formula & space group & case & theory & remark & result \\
\hline
Li3AuS2 & Ibam & at 300 K & r²SCAN & - & 3rd-order/2nd-order force ratio in percent for thermal displacements with classical statistics 26; four-phonon percentage of the total scattering rate of heat-carrying phonons 11; Wigner coherence term as a percentage of total κ_L 8 \\
CdHfZn4 intermetallic & P6/mmm & - & r²SCAN & - & ρ(300 K) 11.8 micro-ohm cm \\
BaCeCuSe3 & Cmcm & - & r2SCAN+rVV10 & - & electron density-of-states effective mass 0.72 mₑ; conduction band effective density of states N_c at 300 K 1.5e+19 cm^-3; CB1–CB2 separation within the CBM spin channel 0.35 eV; hole density-of-states effective mass 31 mₑ; effective density of states in the valence band at 300 K 4.3e+21 cm^-3; energy separation to the next valence band of the same spin 0.00 eV \\
ordered Mg0.5Zn0.5O & P4/mmm & - & an optimally tuned hybrid (PBE-based) & - & tuned percentage of short-range HF exchange 30.5 %; quadratic spread of the Wannier function used to tune the functional 0.89 Å² \\
beryllium telluride (110) [F-43m]/Si3Ge(112) [P-4m2] [diamond structure (110)] stack & - & - & r2SCAN+rVV10 & - & work of separation per unit interface area 1.88 J m⁻²; closest atomic contact across the interface 2.21 Å; potential step due to the interface dipole -0.57 eV \\
TlSbP2Se6 & P2_1 & Cl on the Se site, 2a position (0.09, 0.7, 0.23), optimal growth conditions for forming this defect & r2SCAN+rVV10 with HSE06 band edges & - & charge-state +1 formation energy (E_F at the VB maximum) -0.30 eV; charge-state -1 formation energy (E_F at the VB maximum) 1.95 eV \\
titanium vanadium arsenide (TiVAs) & P4/nmm & (101) slab, t_film = 9.5 Å & HSE & doubtful: it includes the strain energy of another functional's geometry & E_surf 2.53 J m⁻² \\
francium vanadium telluride (FrVTe2) & C2/c & (001) slab, t_film = 8.5 Å & HSE & - & surface electron affinity χ 3.68 eV \\
Ti5Pd intermetallic & Cmmm & +2% axial strain in the [100] direction & r²SCAN & - & frequency of the lowest Γ-point optical mode (negative values denote imaginary frequencies) 52.48 cm-1 \\
barium strontium tantalum selenide (Ba3SrTa2Se9) & P-3m1 & - & HSE & - & electron effective mass m* 0.29 mₑ \\
molybdenum vanadium carbide (MoVC) & I-42d & - & r²SCAN & - & volume per atom 11.9 Å3/atom \\
antimony(0001) on top of beryllium oxide (10−10) & - & - & r2SCAN+rVV10 & this method failed a lab check: a work of adhesion's change between two substrates & interface separation energy 0.28 J m⁻²; adhesion work (no more than twice the surface energy of the metal) 0.28 J m⁻²; wetting angle θ 94 ° \\
europium hafnium antimonide (EuHfSb2) & R-3m & - & r2SCAN+rVV10 & - & volume per atom 28.3 Å3/atom \\
copper indium aluminum sulfide (Cu2InAlS4) & I-42m & holes & HSE06 + SOC & - & max. power factor/τ (T = 300 K) 15 ×10¹⁰ W/(m K² s); max. power factor/τ (T = 600 K) 49 ×10¹⁰ W/(m K² s); max. power factor/τ (T = 900 K) 80 ×10¹⁰ W/(m K² s) \\
ordered CdS0.6Se0.4 & Imm2 & (010) slab, t_film = 10.5 Å & mTASK & - & computed E_gap 2.93 eV \\
yttrium silver magnesium fluoride (YAgMgF6) & P4_2nm & Zr on the Y site & r2SCAN with HSE06 band edges & - & full width at half maximum of the emission band at 300 K for hole capture at charge 0 0.75 eV \\